Calculated properties

| compound | space group | functional | calculated min. direct gap [eV] | calculated band gap with SOC [eV] | calculated lowest direct bandgap including spin-orbit interaction [eV] |
|---|---|---|---|---|---|
| C<sub>6</sub>H<sub>7</sub>IO<sub>3</sub> | P2<sub>1</sub> | HSE06 hybrid DFT | 3.58 | 3.51 | 3.51 |